DFT results

Formula; Symmetry; Theory; Remark; Stiffness coefficient c11 [GPa]; Stiffness coefficient c12 [GPa]; Stiffness coefficient c13 [GPa]; Stiffness coefficient c22 [GPa]; Stiffness coefficient c23 [GPa]; Stiffness coefficient c33 [GPa]
BaSrTaN3 (barium strontium tantalum nitride); C2/c; r2SCAN; elastically unstable; 187; 62.7; 41.3; 172; 66.9; 220